HSE06 predicts that Al5P2As2Sb [No. 160] has a unit cell volume (hexagonal axes) of 692.9 Å³ and a number of formula units Z of 3. PBEsol gives cattierite (cobalt disulphide) a unit cell volume of 157.2 Å³ and a number of formula units Z of 4.